r2SCAN+rVV10 run on InCaP [P4/nmm, no. 129] finished: per-atom electron population of the occupied In(5s) states = 1.2, mean energy of the filled indium 5s states measured from the Fermi level = -5.22 eV, per-atom electron population of the occupied In(5p) states = 1.9, per-atom electron population of the occupied P(3p) states = 4.5, mean energy of the filled phosphorus 3p states measured from the Fermi level = -1.56 eV